Calculated properties

According to DFT (r2SCAN), tetragonal Ti3Pd2Zn (space group P4mm, No. 99) has a Ti 3d projected DOS at the Fermi level (states/eV per Ti atom) of 0.88, a Pd 4d projected DOS at the Fermi level (states/eV per Pd atom) of 0.22 and a Zn 3d projected DOS at the Fermi level (states/eV per Zn atom) of 0.011.
According to DFT (r2SCAN), cubic TiCo10B3 (space group Fm-3m, No. 225) has a Ti 3d projected DOS at the Fermi level (states/eV per Ti atom) of 0.42, a Co 3d projected DOS at the Fermi level (states/eV per Co atom) of 0.86 and a B 2p projected DOS at the Fermi level (states/eV per B atom) of 0.18.
According to DFT (r2SCAN), hexagonal Nd7Pt3 (space group P63mc, No. 186) has a Nd 5d projected DOS at the Fermi level (states/eV per Nd atom) of 1.29 and a Pt 5d projected DOS at the Fermi level (states/eV per Pt atom) of 0.16.
At the DFT (r2SCAN) level, monoclinic Sc4CuAl (space group Cm, No. 8) shows a Sc 3d projected DOS at the Fermi level (states/eV per Sc atom) of 0.66, a Cu 3d projected DOS at the Fermi level (states/eV per Cu atom) of 0.082 and an Al 3p projected DOS at the Fermi level (states/eV per Al atom) of 0.25.